Calculated properties

r2SCAN meta-GGA gives ZrTaSi (space group I4/mmm) an energy above the hull (EAH) of 17 meV atom⁻¹, a cohesive energy (E_coh) of 6.87 eV per atom, a Fermi-level density of states of 0.45 per eV per atom, an unrenormalised electronic heat capacity coefficient of 3.18 mJ/(mol K²), a theoretical density of 9.16 g cm⁻³ and a DFT+SOC formation energy of -0.764 eV per atom. r2SCAN meta-GGA predicts that LaYMg2Au4 (space group R-3m) has an energy above the hull (EAH) of 15 meV atom⁻¹, a cohesive energy (E_coh) of 3.94 eV per atom, a Fermi-level density of states of 0.60 per eV per atom, an unrenormalised electronic heat capacity coefficient of 11.36 mJ/(mol K²), a theoretical density of 10.01 g cm⁻³ and a DFT+SOC formation energy of -0.811 eV per atom. r2SCAN meta-GGA predicts that YMg14Sb (space group Amm2) has an energy above the hull (EAH) of 102 meV atom⁻¹, a cohesive energy (E_coh) of 1.99 eV per atom, a Fermi-level density of states of 0.39 per eV per atom, an unrenormalised electronic heat capacity coefficient of 14.7 mJ/(mol K²), a theoretical density of 2.46 g cm⁻³ and a DFT+SOC formation energy of -0.073 eV per atom. r2SCAN meta-GGA predicts that Rb2Cu3ZnF12 (space group R-3m) has an energy above the hull (EAH) of 0.0 meV atom⁻¹, a cohesive energy (E_coh) of 3.63 eV per atom, a Fermi-level density of states of 0.24 per eV per atom, an unrenormalised electronic heat capacity coefficient of 10.4 mJ/(mol K²) and a theoretical density of 4.17 g cm⁻³. r2SCAN meta-GGA gives B82-Zr2Al an energy above the hull (EAH) of 11 meV atom⁻¹, a cohesive energy (E_coh) of 5.38 eV per atom, a Fermi-level density of states of 0.84 per eV per atom, an unrenormalised electronic heat capacity coefficient of 5.97 mJ/(mol K²) and a theoretical density of 5.64 g cm⁻³. Measurements on Zr2Al (phase not stated) find a density of 5.654 g/cm³ (X-ray density). r2SCAN meta-GGA predicts that LaPt5 (space group P6/mmm) has an energy above the hull (EAH) of 0.0 meV atom⁻¹, a cohesive energy (E_coh) of 6.22 eV per atom, a Fermi-level density of states of 0.65 per eV per atom, an unrenormalised electronic heat capacity coefficient of 9.24 mJ/(mol K²), a theoretical density of 16.52 g cm⁻³ and a DFT+SOC formation energy of -0.802 eV per atom. As measured, it has a Sommerfeld coefficient of 13.98 mJ/(mol K²) (CaCu5 type, polycrystal, low-temperature calorimetry). r2SCAN meta-GGA gives Li3TcH6 (space group Pnnm) an energy above the hull (EAH) of 39 meV atom⁻¹, a cohesive energy (E_coh) of 2.81 eV per atom, a Fermi-level density of states of 0.11 per eV per atom, an unrenormalised electronic heat capacity coefficient of 2.5 mJ/(mol K²) and a theoretical density of 2.86 g cm⁻³. r2SCAN meta-GGA gives Rh3Ga4 (space group R-3m) an energy above the hull (EAH) of 33 meV atom⁻¹, a cohesive energy (E_coh) of 4.59 eV per atom, a Fermi-level density of states of 0.45 per eV per atom, an unrenormalised electronic heat capacity coefficient of 7.49 mJ/(mol K²) and a theoretical density of 9.42 g cm⁻³.